CdIn$_{7}$Ga$_{2}$ON$_{9}$ (space group #26); DFT-r2SCAN; incompressibility: 145 GPa
NaAgF$_{6}$ (space group #148); DFT-r2SCAN; incompressibility: 19 GPa
BaCu$_{3}$Zn$_{2}$ (space group #63); DFT-r2SCAN; incompressibility: 67 GPa
PtS (space group #84); DFT-r2SCAN; incompressibility: 159 GPa
C15 CaAl$_{2}$; r2SCANh; incompressibility: 61 GPa; vs lab value: bulk modulus = 47 GPa
TiC (space group P63/mmc); DFT-r2SCAN; incompressibility: 252 GPa; vs lab value: TiC (cubic, Fm-3m): bulk modulus = 242 GPa (polycrystal, 293 K)
La$_{2}$Ag$_{4}$Al$_{5}$ (space group #71); DFT-r2SCAN; incompressibility: 78 GPa
Ga$_{4}$Al$_{2}$P$_{3}$As$_{3}$ (space group #6); PET-OMat-S (machine-learned potential); incompressibility: 69 GPa
LaPtZnGa2 (space group Imm2); DFT-r2SCAN; incompressibility: 97 GPa
Sc$_{3}$GaN (space group #221); DFT-PBEsol; incompressibility: 120 GPa
MnSc2TiO6 (space group R3); r2SCAN+U; incompressibility: 178 GPa
Bi$_{2}$FeO$_{5}$ (space group #26); r2SCAN+U; incompressibility: 67 GPa